Simulation summary

Calculations on KO3Ti [C2/m] with DFT-PBEsol yield a cell volume (Z = 4) of 243.4 Å³ and a volume per atom of 12.17 Å³.
With DFT-r2SCAN, we obtain for BaCa2Cd [Cmcm] a cell volume V (16 atoms) of 662.5 Å³.
Calculations on CaCl4Cs2 [I4/mmm] with DFT-PBEsol yield a volume of the unit cell of 481.5 Å³ and a number of formula units Z of 2.
With DFT-r2SCAN, we obtain for Cs3Au [C2/m] a unit cell volume of 1287 Å³ and a number of formula units Z of 4.